Computed values

HSE06 + spin-orbit coupling run on Ba₂OSb₂Zn₂ in P6₃/mmc, electrons as charge carriers finished: thermopower S with 1e+18 carriers/cm³ at room temperature = -472 μV K⁻¹, thermopower S with 1e+19 carriers/cm³ at room temperature = -278 μV K⁻¹, thermopower S with 1e+20 carriers/cm³ at room temperature = -108 μV K⁻¹, thermopower S with 1e+21 carriers/cm³ at room temperature = -29 μV K⁻¹